Computed values

compound	space group	method	result
Al (aluminium)	No. 166	PET-OMat-S (machine-learned potential)	cell volume (hexagonal axes) 855.4 Å³; number of atoms in the cell 36
TiTe5	Cmcm	r2SCAN+rVV10	cell volume (24 atoms) 766.6 Å³; volume per atom 31.94 Å³
TaInO2	No. 166	HISS	cell volume (hexagonal axes) 173.2 Å³; number of formula units Z 3; volume per atom 14.43 Å³
Cu2Si	No. 225	revTPSS	cell volume (Z = 4) 161.7 Å³